With r2SCAN+U, we obtain for Ag2 F4 Mn1 (space group No. 139) a conventional cell volume of 205.8 Å³ and a number of atoms in the cell of 14.

Calculations on Mg2TiSnO6 (space group R3) with MACE-MPA-0 (machine-learned potential) yield a conventional cell volume (hexagonal axes) of 336.4 Å³ and a number of atoms in the cell of 30.

Calculations on Hg1 S2 Zn1 (space group No. 186) with MACE-MPA-0+D3(BJ) (machine-learned potential) yield a conventional cell volume of 180.6 Å³ and a number of atoms in the cell of 8.

With MACE-MPA-0 (machine-learned potential), we obtain for SnSiO4 (space group P21) a conventional cell volume (24 atoms) of 442.3 Å³.